First-principles data

crystal & symmetry & system & measured & theory & result \\
\hline
Bi$_{2}$TmO$_{4}$Cl & P4/mmm & - & - & r2SCAN meta-GGA & S$_{vib}$(50 K) 24.0 J/(mol K); S$_{vib}$(100 K) 72.0 J/(mol K); S$_{vib}$(200 K) 155.2 J/(mol K); S$_{vib}$(298 K) 218.4 J/(mol K); S$_{vib}$(600 K) 345.6 J/(mol K); S$_{vib}$(1000 K) 444.8 J/(mol K) \\
SnZnSb$_{2}$ & P$\bar{4}$m2 & - & SnZnSb2 (sphalerite, F-43m): density 5.67 g/cm³ & r2SCAN+rVV10 & E_above_hull 0.0 meV/atom; cohesive energy E$_{c}$ 2.76 eV per atom; density of states at the Fermi energy 0.02 per eV per atom; bare Sommerfeld coefficient 0.20 mJ/(mol K²); ρ$_{calc}$ 5.72 g/cm³; formation energy with SOC -0.079 eV per atom \\
CsCl-type RuTi & - & -1.5% uniaxial strain along [111] & - & PBEsol+DMFT & coefficient of the T-linear term in the electronic heat capacity 1.318 mJ/(mol K²) \\
BPSe$_{4}$ & I222 & - & - & r2SCAN+rVV10 & Cv (T = 50 K) 47.4 J/(mol K); Cv (T = 100 K) 78.0 J/(mol K); Cv (T = 200 K) 110.4 J/(mol K); Cv (T = 298 K) 126.6 J/(mol K); Cv (T = 600 K) 142.8 J/(mol K); Cv (T = 1000 K) 147.0 J/(mol K) \\
Rh$_{3}$NiSi$_{8}$ & Pm$\bar{3}$m & - & - & DFT (PBEsol) & mean coefficient of linear thermal expansion at T = 300 K 7.654 ppm/°C; heat-capacity-weighted average of the mode Grüneisen parameters at 300 K 1.596; constant-pressure heat capacity (Cp) at 300 K 265.9 J/(mol K); entropy S at T = 298.15 K 287.8 J/(mol K) \\
Zn$_{2}$Sr$_{3}$Si$_{3}$ & Cmcm & - & - & r2SCAN meta-GGA & E_above_hull 81 meV/atom; cohesive energy E$_{c}$ 3.24 eV per atom; density of states at the Fermi energy 0.50 per eV per atom; bare Sommerfeld coefficient 9.52 mJ/(mol K²); ρ$_{calc}$ 3.99 g/cm³ \\
Cu$_{2}$Rh$_{4}$B$_{3}$ & Amm2 & - & - & r2SCAN meta-GGA & E_above_hull 16 meV/atom; cohesive energy E$_{c}$ 5.64 eV per atom; density of states at the Fermi energy 0.28 per eV per atom; bare Sommerfeld coefficient 5.85 mJ/(mol K²); ρ$_{calc}$ 9.61 g/cm³ \\
Cd$_{2}$MgS$_{3}$ & P$\bar{3}$m1 & - & - & PET-OMAD-S (machine-learned potential) & entropy S at T = 298.15 K 207.48 J/(mol K) \\
Ta$_{7}$AlN$_{8}$ & Fm$\bar{3}$m & - & - & r2SCAN meta-GGA & E_above_hull 373 meV/atom; cohesive energy E$_{c}$ 7.12 eV per atom; density of states at the Fermi energy 0.42 per eV per atom; bare Sommerfeld coefficient 15.7 mJ/(mol K²); ρ$_{calc}$ 14.07 g/cm³; formation energy with SOC -1.011 eV per atom \\
PdAg$_{3}$F$_{6}$ & P2$_{1}$/c & - & - & r2SCAN meta-GGA & Cv (T = 50 K) 84 J/(mol K); Cv (T = 100 K) 150 J/(mol K); Cv (T = 200 K) 207 J/(mol K); Cv (T = 298 K) 228 J/(mol K); Cv (T = 600 K) 243 J/(mol K); Cv (T = 1000 K) 247 J/(mol K) \\
InAg$_{2}$Ba$_{6}$ & Immm & - & - & r2SCAN meta-GGA & E_above_hull 12 meV/atom; cohesive energy E$_{c}$ 2.52 eV per atom; density of states at the Fermi energy 0.75 per eV per atom; bare Sommerfeld coefficient 15.93 mJ/(mol K²); ρ$_{calc}$ 4.79 g/cm³ \\
Ti2TaBi & P4/mmm & (110) surface, 4.9 Å film & - & PBEsol+DMFT & coefficient of the T-linear term in the electronic heat capacity 20.512 mJ/(mol K²) \\
ZrHfAs$_{2}$ & P$\bar{6}$m2 & - & - & r2SCAN meta-GGA & E_above_hull 0.0 meV/atom; cohesive energy E$_{c}$ 5.69 eV per atom; density of states at the Fermi energy 0.31 per eV per atom; bare Sommerfeld coefficient 2.96 mJ/(mol K²); ρ$_{calc}$ 8.65 g/cm³; formation energy with SOC -1.244 eV per atom \\
IrRh$_{2}$Ba$_{8}$ & C2/m & - & - & r2SCAN+rVV10 & E_above_hull 54 meV/atom; cohesive energy E$_{c}$ 3.52 eV per atom; density of states at the Fermi energy 0.68 per eV per atom; bare Sommerfeld coefficient 17.5 mJ/(mol K²); ρ$_{calc}$ 5.16 g/cm³; formation energy with SOC -0.136 eV per atom \\
Tl3ScPa2Te6 & C2/m & - & - & r2SCAN+rVV10 & E_above_hull 45 meV/atom; cohesive energy E$_{c}$ 4.18 eV per atom; density of states at the Fermi energy 0.49 per eV per atom; bare Sommerfeld coefficient 13.9 mJ/(mol K²); ρ$_{calc}$ 7.88 g/cm³; formation energy with SOC -0.805 eV per atom \\
CuSn with 1/10 of the Cu sublattice occupied by Ag & - & - & - & r2SCAN meta-GGA & excess volume relative to the pure elements -3.79 %; enthalpy of formation from the elements -0.0344 eV/atom; energy with respect to the most stable combination of other phases 0.0132 eV/atom \\
AlGaTe$_{3}$ & R32 & - & - & DFT (PBEsol) & min. optical phonon freq. at Γ (imag. as negative) 48.43 cm^-1; mean coefficient of linear thermal expansion at T = 300 K 13.03 ppm/°C; heat-capacity-weighted average of the mode Grüneisen parameters at 300 K 1.471; constant-pressure heat capacity (Cp) at 300 K 122.50 J/(mol K); entropy S at T = 298.15 K 207.55 J/(mol K) \\
Co$_{10}$Mg$_{2}$As$_{3}$P & C2 & - & - & PBEsol+DMFT & coefficient of the T-linear term in the electronic heat capacity 103.07 mJ/(mol K²) \\
SnCo & P2$_{1}$/m & - & - & PBEsol+DMFT & coefficient of the T-linear term in the electronic heat capacity 7.898 mJ/(mol K²) \\
NiRuSc$_{2}$ & P4/mmm & at 20 GPa & - & PBEsol+DMFT & coefficient of the T-linear term in the electronic heat capacity 3.456 mJ/(mol K²) \\
ReTiV$_{2}$S$_{8}$ & Amm2 & - & - & PBEsol+DMFT & coefficient of the T-linear term in the electronic heat capacity 7.00 mJ/(mol K²) \\
Al$_{4}$Co$_{5}$ & I4/mmm & -4.5% biaxial strain in the (001) plane & - & PBEsol+DMFT & coefficient of the T-linear term in the electronic heat capacity 47.682 mJ/(mol K²) \\
Y2Al2Sn3 & C2/m & - & - & r2SCAN, quasi-harmonic to first order, at constant pressure, with the electrons' part, if any & C$_{p}$(300 K) from r2SCAN 171.5 J/(mol K) \\
CaPt2Si4 & Pnma & - & - & r2SCAN meta-GGA & E_above_hull 106 meV/atom; cohesive energy E$_{c}$ 5.21 eV per atom; density of states at the Fermi energy 0.10 per eV per atom; bare Sommerfeld coefficient 1.54 mJ/(mol K²); ρ$_{calc}$ 7.99 g/cm³; formation energy with SOC -0.618 eV per atom \\